Computed values

crystal	symmetry	theory	result
Y2Sc2Ge2O	I4/mmm, No. 139	DFT (r2SCAN)	interband contribution to ε2 at 0.5 eV 36; interband contribution to ε2 at 0.75 eV 22; interband contribution to ε2 at 1 eV 15; interband contribution to ε2 at 1.25 eV 12; interband contribution to ε2 at 1.5 eV 13; interband contribution to ε2 at 2 eV 14
scandium cobalt indium carbide Sc2CoInC	P4/mmm, No. 123	DFT (r2SCAN)	interband contribution to ε2 at 3 eV 13; interband contribution to ε2 at 5 eV 7.1
calcium rhodium silicide CaRh2Si2	I4/mmm, No. 139	DFT (r2SCAN)	interband contribution to ε2 at 3 eV 11; interband contribution to ε2 at 5 eV 5.6
scandium ruthenium silicide Sc3Ru2Si4	C2/m, No. 12	DFT (r2SCAN)	interband contribution to ε2 at 3 eV 13; interband contribution to ε2 at 5 eV 9.4